Calculated properties

HSE06 predicts that hcp wolfram has a volume of the unit cell of 32.42 Å³, a number of atoms in the cell of 2 and a volume per atom of 16.21 Å³. r2SCAN predicts that NbTi2SiC4 (space group P3m1, trigonal) has a unit-cell volume (Z = 1) of 101.7 Å³. LDA predicts that Ga2SbBr (space group P-6m2, hexagonal) has a cell volume (8 atoms) of 223.7 Å³. LDA predicts that HfZr2S6 (space group P-3m1, trigonal) has a unit cell volume of 160.9 Å³, a number of atoms in the cell of 9 and a volume per atom of 17.88 Å³. r²SCAN+rVV10 predicts that MgHg2Se2Te (space group Imm2) has a unit-cell volume of 360.5 Å³, a number of formula units Z of 2 and a volume per atom of 30.04 Å³. HSE12s gives CaZrBi2 (space group R-3m, rhombohedral) a unit-cell volume (hexagonal axes, Z = 3) of 359.0 Å³. r2SCAN predicts that MgLa2 (space group I4/mmm, tetragonal) has a volume of the conventional unit cell (Z = 2) of 199.5 Å³ and a volume per atom of 33.24 Å³. r2SCAN gives TaNiAs (space group Pnma, orthorhombic) a unit cell volume (Z = 4) of 168.4 Å³ and a volume per atom of 14.03 Å³. PBE gives LuGa2AlO6 (space group Cm, monoclinic) a cell volume V (20 atoms) of 238.9 Å³. PBEsol predicts that BiSbScFeO6 (space group R3) has a unit cell volume (hexagonal axes) of 391.6 Å³ and a number of formula units Z of 3. MACE-MPA-0 (machine-learned potential) predicts that MoMn2Pt (space group C2/m, monoclinic) has a cell volume V (Z = 2) of 112.8 Å³. PBEsol predicts that bcc elemental tantalum has a unit cell volume of 35.39 Å³, a number of atoms in the cell of 2 and a volume per atom of 17.70 Å³. PBEsol gives Li12Bi4SO11 (space group Amm2) a unit-cell volume of 697.5 Å³ and a number of atoms in the cell of 56. r2SCAN predicts that Ta3O2 (space group Aem2, orthorhombic) has a cell volume of 569.2 Å³, a number of atoms in the cell of 40 and a volume per atom of 14.23 Å³. PBE gives WRe2 (space group P6/mmm, hexagonal) a unit cell volume of 46.89 Å³, a number of atoms in the cell of 3 and a volume per atom of 15.63 Å³. r²SCAN+U predicts that Rb2MnF6 (space group P63mc) has a unit cell volume (Z = 2) of 290.3 Å³ and a volume per atom of 16.13 Å³. PBEsol predicts that HfNb3N4 (space group Pm-3m, cubic) has a unit cell volume of 85.85 Å³ and a number of formula units Z of 1. LDA gives chiolite Na5Al3F14 a unit cell volume (Z = 2) of 476.1 Å³. MACE-MPA-0 (machine-learned potential) predicts that Li2GeMoN4 (space group I-4, tetragonal) has a unit cell volume (Z = 2) of 198.6 Å³. r2SCAN predicts that BiO2 (space group R3m) has a unit-cell volume (hexagonal axes, 36 atoms) of 504.4 Å³. SevenNet-0 (machine-learned potential) gives Ta3Cr7FeAl (space group P3m1, trigonal) a unit cell volume of 162.0 Å³ and a number of atoms in the cell of 12. PBEsol predicts that GeSi2O6 (space group C222, orthorhombic) has a unit cell volume of 263.3 Å³ and a number of atoms in the cell of 18. PBE predicts that Pb3GeSi6 (space group R3m, rhombohedral) has a unit cell volume (hexagonal axes, Z = 3) of 813.7 Å³ and a volume per atom of 27.12 Å³. r²SCANh predicts that Zn7PbSi8Sb4As12 (space group P1) has a unit cell volume (32 atoms) of 746.9 Å³.